{"formula": "orthorhombic calcium ruthenium trioxide (CaRuO3)", "sg": "Cmcm", "xc": "r2SCAN and HSE06", "high-frequency dielectric constant": 6.31, "phonon contribution to the static permittivity": 11.0, "n": 2.51, "n_max − n_min": 0.626, "R (below E_g)": 0.185, "electronic polarizability volume [Å³ per formula unit]": 8.51}